DFT results

Calculations on In2Ga3N3Sb2 (R3m) with SOGGA yield a heat of formation of -0.1 eV/atom. With r2SCAN meta-GGA, we obtain for Y2YbS4 (No. 122) an energy above the hull (EAH) of 34 meV atom⁻¹, an E_coh of 5.54 eV/atom, a ρ of 5.48 g/cc and a SOC-corrected formation energy of -2.383 eV/atom. Calculations on rock-salt calcium telluride with optB86b-vdW yield a bulk elastic modulus of 40 GPa. In the lab, it shows a bulk modulus of 41.8 GPa (rocksalt). With r²SCAN+rVV10, we obtain for LiCrP2Se6 (C2) a Li-site V_zz of -0.016 ×10²¹ V/m², an electric field gradient asymmetry η at the lithium nucleus of 0.32, a magnitude of e²qQ/h at the Li site of 0.016 MHz, a maximum lithium nuclear quadrupole resonance (NQR) frequency of 0.008 MHz, a Cr-site V_zz of -0.35 ×10²¹ V/m² and an electric field gradient asymmetry η at the chromium nucleus of 0.45. Calculations on ordered InP0.6As0.4 (No. 5) with PET-OMat-S (machine-learned potential) yield an arithmetic mean of the Voigt and Reuss shear moduli of 29.61 GPa, an E_Hill of 74.99 GPa, a Poisson's ratio ν_H in the Hill approximation of 0.266, a Vickers hardness (empirical model) of 4.471 GPa, a longitudinal sound speed in the polycrystalline material of 4.355 km/s and a transverse acoustic velocity v_T in polycrystalline form of 2.458 km/s. Calculations on ilmenite-type SnTiO3 (light: lamp, lifetime: 1, gap: G0W0, bands: semilocal) with AMSET (on r²SCAN's bands) yield an electron mobility in the cell of 21.8 cm2/V·s and a μ_h in the photovoltaic cell of 146.4 cm2/V·s. With r2SCAN meta-GGA, we obtain for Cu2ZnSiTe2S2 (Fmm2) a dν/dP of the highest-wavenumber mode of 6.6 cm-1/GPa, a mode Grüneisen parameter γ of the highest optical phonon of 1.05, a minimum Grüneisen coefficient of vibrational modes with wavenumbers of at least 50 cm-1 of -1.1 and a volumetric elastic modulus of 67 GPa. With r²SCAN+rVV10, we obtain for GaLaBa2Se5 (No. 36) a m_h* along b of 0.36 m_e, an effective hole mass parallel to a of 2.5 m_e and a hole effective mass along the c axis of 3.4 m_e.